DFT results

crystal; space group; method; result
AuPdSb; P2₁3; PET-OMat-S (machine-learned potential); unit cell volume (Z = 4) 257.0 Å³
CaIn₃Ge₄; P3; DFT (r2SCAN); unit cell volume (Z = 9) 1802 Å³
YTaSb₂O₇; C222₁; DFT (r2SCAN); unit cell volume (44 atoms) 614.2 Å³
ScAlN₂; P3m1; AM05; "unit cell volume 49.26 Å³; number of formula units Z 1; volume per atom 12.31 Å³"